DFT results

crystal & space group & system & method & remark & result \\
\hline
BiNi$_2$FeO$_6$ & R3, No. 146 & - & r2SCAN+U & - & fully spin-polarised energy range at the top of the valence band 0.09 eV; absolute difference between majority- and minority-spin CBM energies 0.19 eV \\
tetragonal MgF$_2$(101) covered by Cu3Au-type NbIr$_3$(111) & - & - & r2SCAN+rVV10 with HSE06 band edges & this method failed a lab check: a barrier's change between two metals on one substrate & Schottky barrier height for electrons 3.77 eV; Schottky barrier height for holes 5.86 eV \\
Mg$_3$ZnSTeSe$_2$ & Amm2, No. 38 & - & B1WC & - & calculated E$_{gap}$ 1.8 eV \\
wurtzite CdSe & - & - & HSE06 + SOC & - & undoped a-axis Seebeck coefficient at 900 K -618 μV K⁻¹; thermoelectric power of the undoped crystal parallel to the c axis at 900 K -647 μV K⁻¹ \\
Y$_2$ZnO$_4$ & C2/m, No. 12 & Zn$_\text{i}$ & r2SCAN with HSE06 band edges & further charges may be stable & zero-phonon energy for hole capture at a centre of charge 0 2.41 eV; lattice relaxation energy for hole capture by the 0 charge state 1.39 eV; average vibrational quantum for hole capture by a center of charge 0 28 meV; lower bound on the HR factor for hole capture at charge 0 49.9; classical energy barrier for hole capture by multiphonon emission at charge 0 0.19 eV; luminescence band maximum for radiative capture of a hole by the defect with charge 0 1.02 eV \\
TaW4Mo3 & Pmmm & - & r2SCAN & - & modulus of rigidity (G) 136 GPa; E 353 GPa; Poisson coefficient 0.30; density ρ 15.6 g/cm^3; K 288 GPa; A^U 0.10 \\
cubic CdTe(111)B covered by rhombohedral MgB$_9$N(0001) & - & - & r2SCAN+rVV10 with HSE06 band edges & - & VBO (MgB$_9$N relative to CdTe) 0.0812 eV; CBO (MgB$_9$N relative to CdTe) 1.14 eV \\
Mg$_6$Cu$_6$Zn & P6/mmm, No. 191 & - & r2SCAN & - & C$_{abs}$/V of a small sphere in water (400–700 nm) 11 μm²/μm³; C$_{abs}$/V of a small sphere in water (700–1350 nm) 2.3 μm²/μm³ \\
ThI3Cl & C2/m & - & r2SCAN+rVV10 shifted to the HSE06 gap & - & absorption threshold for vertical transitions at α = 1 μm⁻¹ 3.64 eV; calculated absorption onset relative to the band gap 0.23 eV; absorption threshold for vertical transitions at α = 10 μm⁻¹ 3.87 eV; direct absorption coefficient at 589 nm 0.00 per μm; ideal solar cell efficiency for a 0.5 μm thick absorber with direct absorption only 0.8 % \\
PdH on GaN(10-10) & - & - & r2SCAN with HSE06 band edges & this method failed its lab check & Schottky barrier height for electrons 1.20 eV; Schottky barrier height for holes 1.95 eV \\
CaMg$_2$Pd$_3$ & P4/mmm, No. 123 & - & r2SCAN & - & intraband plasma frequency 6.04 eV; rms band velocity at the Fermi level 8.28 ×10⁵ m/s; ρ$_0$ × λ 11.7 ×10⁻¹⁶ Ω m²; smallest intraband plasma frequency 5.89 eV; largest intraband plasma frequency 6.12 eV; resistivity scaling figure of merit ρλ for the best axis 11.0 ×10⁻¹⁶ Ω m² \\
SrBi2Te4 & R-3m & - & r2SCAN & - & cell volume per atom 37 Å³/atom \\
Ag$_6$VF$_{12}$(10$\bar{1}$1) surface & R$\bar{3}$, No. 148 & AgF$_2$-terminated, with Ag beneath & r2SCAN & - & surface energy per unit area 0.3 J/m^2 \\
U$_4$Co$_3$Ni(01$\bar{1}$8) surface & R3m, No. 160 & - & r2SCAN & - & surface energy per unit area 2.0 J/m^2 \\
Zr$_3$Co$_3$NiSn$_3$ & P3m1, No. 156 & - & r2SCAN & - & net magnetic moment μ 0.0 μB/atom \\
Ni$_3$Pt$_5$ & Cmmm, No. 65 & - & r2SCAN & - & cell volume per atom 14 Å³/atom \\
Fe$_2$NiB & Pnma, No. 62 & - & r2SCAN + SOC & - & spin part of the magnetisation 1.55 T \\
CoC4N2H4Cl2 & Cmmm & - & r2SCAN+rVV10 and HSE06 & - & wavenumber of the most intense infrared band 1437 1/cm; integrated molar absorption coefficient of the strongest IR band 280 km/mol; total infrared intensity 943 km/mol; highest polar LO phonon frequency 3232 1/cm \\
trigonal TiSe$_2$(0001)/monoclinic SrSiO$_3$(11$\bar{1}$) & - & - & r2SCAN+rVV10 & this method failed a lab check: work of separation & separation work 0.228 J/m^2 \\
CaGe$_2$As$_2$ & R$\bar{3}$m, No. 166 & - & rVV10 & - & second-order elastic constant C$_{33}$ 57.52 GPa; second-order elastic constant C$_{44}$ 33.83 GPa; ν$_H$ 0.213 \\
Li$_4$MnBr$_6$F & F$\bar{4}$3m, No. 216 & - & HSE06 & - & maximum magnitude of the atomic-sphere moment μ(Mn) 4.17 μB \\
Wadsley–Roth Nb$_9$O$_{21}$(PO$_4$) & I$\bar{4}$, No. 82 & - & r2SCAN & - & P-site V$_{zz}$ 1.80 ×10²¹ V/m²; (V$_{xx}$ − V$_{yy}$)/V$_{zz}$ at the P site 0.00 \\
Ti$_2$Pt$_2$GaBi(1 1 2) surface & I$\bar{4}$2d, No. 122 & Ti-terminated, with Ti and Pt beneath and, on the other side, GaBi-terminated, with Pt beneath & r2SCAN & - & average surface energy of the two slab faces 1.43 J/m^2; average isotropic surface stress (positive = tensile) 0.6 N/m \\
garnet Y$_3$Al$_5$O$_{12}$ & Ia$\bar{3}$d, No. 230 & sulfur interstitial migration, doubly positive & r2SCAN & - & three-dimensional migration energy 1.25 eV \\